First-principles data

Formula  Space group  Method  Unit cell volume (20 atoms) [Å³]
CdZn4SSe4  No. 44  Stillinger-Weber (force field)  463.1